We ran r2SCAN meta-GGA on Cr3Si4 in I4/mmm and found that its unit cell volume (14 atoms) is 162.2 Å³. When InLuSe2 in R-3m is calculated with r²SCAN+rVV10, the volume of the conventional unit cell (hexagonal axes) is 322.8 Å³, the number of formula units Z is 3 and the volume per atom is 26.90 Å³.